First-principles data

When Co2Pt2Ni3Al7 (space group P4/mmm, tetragonal) ((001) in-plane biaxial strain of -1%) is calculated with DFT (PBEsol), the perpendicular strain ε⊥ along the (001) normal is 1.639 %.